orthorhombic Ca2ZnTe2S in Cmc21 by HSE06 hybrid DFT => unit-cell volume (24 atoms) 701.5 Å³
NaLaIn2Cl6 in R3 by GGA-PBEsol => unit-cell volume (hexagonal axes, Z = 3) 925.1 Å³
hcp Fe in P63/mmc by MEAM (force field) => unit-cell volume 23.53 Å³, number of atoms in the cell 2
orthorhombic Nb5In3 in Cmmm by PET-MAD-S 1.6 (machine-learned potential) => unit-cell volume 307.7 Å³, number of atoms in the cell 16
monoclinic VNi2Si in P21/m by GGA-PBEsol => unit-cell volume (Z = 2) 90.76 Å³
triclinic SiGeO4 in P1 by GGA-PBEsol => unit-cell volume (18 atoms) 237.6 Å³
rhombohedral GdNiIn4Ge2 in R-3m by MACE-MPA-0 (machine-learned potential) => unit-cell volume (hexagonal axes) 552.0 Å³, number of formula units Z 3
Zn2SSe in P-4m2 by revPBE+D3(BJ) => unit-cell volume 82.81 Å³, number of formula units Z 1
HgTe in F-43m by Stillinger-Weber (force field) => unit-cell volume 269.6 Å³, number of atoms in the cell 8, volume per atom 33.70 Å³
VSnS4 in P2/m by PBE+D3(BJ) (remark: not the ground state) => unit-cell volume 116.8 Å³, number of formula units Z 1
CuAu5 in Amm2 by r2SCAN meta-GGA => unit-cell volume (12 atoms) 200.8 Å³
tetragonal NpSbTe in P4/nmm by DFT-LDA => unit-cell volume (Z = 2) 154.7 Å³
trigonal V2Au3N in P-3m1 by GGA-PBEsol => unit-cell volume (Z = 2) 163.6 Å³
cubic Ca3GeSe4 in Pm-3m by GGA-PBEsol => unit-cell volume (Z = 1) 196.0 Å³
monoclinic Ag2SrSnS4 in C2/m by GGA-PBEsol => unit-cell volume (Z = 2) 328.5 Å³
Ga3Al3As5P in P3m1 by PET-OMat-S (machine-learned potential) => unit-cell volume (Z = 1) 278.2 Å³
Ti3VSiC2 in Cmcm by r2SCAN meta-GGA => unit-cell volume 341.0 Å³, number of atoms in the cell 28
monoclinic HfZr3O8 in C2/m by PET-MAD-S 1.6 (machine-learned potential) => unit-cell volume 261.4 Å³, number of formula units Z 2
orthorhombic LiAu4 in Immm by r2SCAN meta-GGA => unit-cell volume (10 atoms) 168.3 Å³
HfSn3O5 in P21/c by r²SCAN+rVV10 => unit-cell volume 607.7 Å³, number of atoms in the cell 36
monoclinic HgZn2PdO4 in P2/m by r2SCAN meta-GGA => unit-cell volume 128.0 Å³, number of atoms in the cell 8, volume per atom 16.00 Å³
cubic Ba3Ir4Hg4 in I-43m by r2SCAN meta-GGA => unit-cell volume (22 atoms) 571.8 Å³
tetragonal Ag4TeSe5 in I4/m by r2SCAN meta-GGA => unit-cell volume 436.8 Å³, number of atoms in the cell 20
trigonal ReMoSSe3 in P3m1 by PBE+D3(BJ) => unit-cell volume 113.1 Å³, number of atoms in the cell 6